Simulation summary

## CsRb₂CdH₅ (#140)
r2SCAN results
effective mass of electrons: 0.64 m₀